Calculated properties

Li2Sr3In in P-3m1 by r²SCAN => 5s orbital population per In atom (occupied states) 1.7, In 5s-band center vs. E_F (occupied states) -5.01 eV, 5p orbital population per In atom (occupied states) 3.6, In 5p-band center vs. E_F (occupied states) -0.89 eV